CoFeGe2O6 (C2/c); r2SCAN+U; Néel temperature T_N 26 K; MFA critical temperature T_c 47 K; Curie–Weiss temperature 17 K; bandwidth of spin-wave excitations 12 meV; maximum magnon velocity v_max 1.4 km/s
RuCr2Sr6O12 (P-1); r2SCAN+SOC; μ₀M_spin 0.08 T
SrBr2 (Pnma); r2SCAN+rVV10; second-order elastic constant C44 9.2 GPa; second-order elastic constant C55 9.0 GPa; second-order elastic constant C66 13.9 GPa
InCuRh2B (P4/mmm); r²SCAN; computed band gap E_g 0.00 eV